Simulation summary

Ir$_{3}$Zn [#139] by r2SCAN => elastic constant C$_{11}$ 430 GPa, elastic constant C$_{12}$ 240 GPa, elastic constant C$_{13}$ 230 GPa, elastic constant C$_{33}$ 444 GPa, elastic constant C$_{44}$ 173 GPa, elastic constant C$_{66}$ 154 GPa
La6GeSb2 [Amm2] by r2SCAN+rVV10 => elastic constant C$_{11}$ 75.9 GPa, elastic constant C$_{12}$ 35.1 GPa, elastic constant C$_{13}$ 33.9 GPa, elastic constant C$_{22}$ 86.3 GPa, elastic constant C$_{23}$ 39.4 GPa, elastic constant C$_{33}$ 75.7 GPa
Ti2CoRhAs2 [Pm] by r2SCAN => elastic constant C$_{46}$ 12.0 GPa
MgGe2O5 [P-1] by r2SCAN => elastic constant C$_{45}$ 3.6 GPa, elastic constant C$_{46}$ 2.3 GPa, elastic constant C$_{56}$ 18.9 GPa
SbSi$_{2}$Te$_{3}$Y$_{6}$ [#12] by r2SCAN+rVV10 => elastic constant C$_{46}$ -7.9 GPa
Cl$_{6}$NpRb$_{2}$ [#225] by r2SCAN+rVV10 => elastic constant C$_{11}$ 24.5 GPa, elastic constant C$_{12}$ 13.0 GPa, elastic constant C$_{44}$ 10.0 GPa
Mg$_{3}$Pd$_{2}$Sn [#123] by r2SCAN => elastic constant C$_{11}$ 105 GPa, elastic constant C$_{12}$ 55.1 GPa, elastic constant C$_{13}$ 61.4 GPa, elastic constant C$_{33}$ 85.4 GPa, elastic constant C$_{44}$ 16.6 GPa, elastic constant C$_{66}$ 32.1 GPa
Co$_{3}$CrNb$_{2}$ [#166] by r2SCAN => elastic constant C$_{11}$ 299 GPa, elastic constant C$_{12}$ 149 GPa, elastic constant C$_{13}$ 106 GPa, elastic constant C$_{33}$ 304 GPa, elastic constant C$_{44}$ 78.2 GPa, elastic constant C$_{14}$ 14.7 GPa
BaPd4Sn4 [I4/m] by r2SCAN => elastic constant C$_{16}$ 8.5 GPa
CuEr2B4O10 [P21/c] by r2SCAN => elastic constant C$_{46}$ -1.3 GPa
Ba$_{3}$Ni$_{2}$Sb$_{4}$ [#12] by r2SCAN+rVV10 => elastic constant C$_{46}$ 6.2 GPa
C$_{2}$NTi$_{8}$ [#12] by r2SCAN => elastic constant C$_{44}$ 88.4 GPa, elastic constant C$_{55}$ 92.4 GPa, elastic constant C$_{66}$ 59.9 GPa, elastic constant C$_{15}$ -8.6 GPa, elastic constant C$_{25}$ 5.9 GPa, elastic constant C$_{35}$ -4.1 GPa
Ge$_{2}$La$_{6}$S$_{14}$Sc [#143] by r2SCAN => elastic constant C$_{11}$ 106 GPa, elastic constant C$_{12}$ 38.1 GPa, elastic constant C$_{13}$ 49.8 GPa, elastic constant C$_{33}$ 78.6 GPa, elastic constant C$_{44}$ 36.6 GPa, elastic constant C$_{14}$ -2.6 GPa
Cu$_{2}$Pd$_{2}$Zn$_{3}$ [#12] by r2SCAN => elastic constant C$_{46}$ 14.1 GPa
BaW2O4(PO4)2 [P21/c] by r2SCAN => elastic constant C$_{44}$ 37.3 GPa, elastic constant C$_{55}$ 50.0 GPa, elastic constant C$_{66}$ 34.6 GPa, elastic constant C$_{15}$ -12.1 GPa, elastic constant C$_{25}$ 6.3 GPa, elastic constant C$_{35}$ -25.3 GPa
Tl2CuAsO4 [P21] by r2SCAN => elastic constant C$_{46}$ 1.0 GPa